Simulation summary

When AgC2Na (No. 123) is calculated with DFT-PBEsol, the cell volume V (4 atoms) is 72.05 Å³ and the volume per atom is 18.01 Å³.
When β-cristobalite silicon dioxide (No. 122) is calculated with PET-OMat-S (machine-learned potential), the unit cell volume is 187.0 Å³ and the number of formula units Z is 4.
When MoNbS3Se (No. 156) is calculated with rev-vdW-DF2, the unit-cell volume is 117.3 Å³ and the number of atoms in the cell is 6.
We ran optPBE-vdW on BeHg3Se2Te2 (No. 160) and found that its unit cell volume (hexagonal axes, Z = 3) is 737.6 Å³ and its volume per atom is 30.73 Å³.
When HfN3Ti2 (No. 71) is calculated with DFT-PBEsol, the unit cell volume is 121.0 Å³ and the number of atoms in the cell is 12.
We ran PET-OMAD-S (machine-learned potential) on Cu2HgS3SiTe (No. 8) and found that its volume of the conventional unit cell is 330.5 Å³ and its number of atoms in the cell is 16.
We ran DFT-PBEsol on AlN2Ti3 (No. 194) and found that its volume of the conventional unit cell is 140.0 Å³ and its number of formula units Z is 2.
When Ba3Bi2S8 (No. 164) is calculated with DFT (r2SCAN), the cell volume V (Z = 1) is 390.8 Å³.
We ran PET-OMat-S (machine-learned potential) on vanadium mononitride (VN) (No. 194) and found that its volume of the unit cell (4 atoms) is 34.92 Å³ and its volume per atom is 8.729 Å³.
We ran SevenNet-l3i5 (machine-learned potential) on Co7Fe (No. 123) and found that its unit cell volume is 87.71 Å³, its number of atoms in the cell is 8 and its volume per atom is 10.96 Å³.
We ran DFT (r2SCAN) on BBe5Ni6 (No. 65) and found that its cell volume (24 atoms) is 204.0 Å³.
When GaOSc2Y (No. 123) is calculated with DFT (r2SCAN), the volume of the conventional unit cell (5 atoms) is 89.15 Å³ and the volume per atom is 17.83 Å³.
When tin carbide (SnC) (No. 186) is calculated with DFT (LDA), the unit cell volume is 121.8 Å³, the number of formula units Z is 4 and the volume per atom is 15.22 Å³.
We ran DFT-PBEsol on Ca3MgZn2N2Bi2 (Pm) and found that its unit cell volume (Z = 1) is 208.2 Å³ and its volume per atom is 20.82 Å³.
When Hf2Se3S (P-3m1) is calculated with MACE-MPA-0+D3(BJ) (machine-learned potential), the unit cell volume is 278.6 Å³ and the number of formula units Z is 2.
When MoReSe4 (No. 11) is calculated with rev-vdW-DF2, the volume of the conventional unit cell is 249.8 Å³ and the number of formula units Z is 2.
When Nb2PdPt3 (No. 25) is calculated with DFT (r2SCAN), the unit cell volume is 94.56 Å³ and the number of formula units Z is 1.
When AgAl3Au2Ca3 (No. 189) is calculated with DFT-PBEsol, the volume of the conventional unit cell (9 atoms) is 189.3 Å³ and the volume per atom is 21.03 Å³.
We ran DFT-PBEsol on HfSi3CGe3 (Pmm2) and found that its volume of the unit cell is 155.6 Å³ and its number of formula units Z is 1.
We ran DFT (r2SCAN) on Rb4CdV5O15Cl (P4) and found that its conventional cell volume is 465.9 Å³, its number of atoms in the cell is 26 and its volume per atom is 17.92 Å³.
We ran DFT-PBEsol on Co7Pd2Sn3 (No. 156) and found that its unit cell volume (12 atoms) is 160.6 Å³ and its volume per atom is 13.38 Å³.
We ran SevenNet-0 (machine-learned potential) on Gd3InNa2S6 (No. 12) and found that its volume of the conventional unit cell is 590.4 Å³ and its number of atoms in the cell is 24.
We ran r2SCAN+rVV10 on Bi3InTe6 (R3m) and found that its unit cell volume (hexagonal axes) is 1021 Å³ and its number of atoms in the cell is 30.
When CaIr2PSi (No. 107) is calculated with DFT (LDA), the unit-cell volume is 155.9 Å³, the number of formula units Z is 2 and the volume per atom is 15.59 Å³.